Computed values

- rhombohedral diantimony tritelluride (R-3m), 2D slab, 1 ML: CHGNet 0.3.0+D3(BJ) (machine-learned potential) cleaving energy 0.38 J/m^2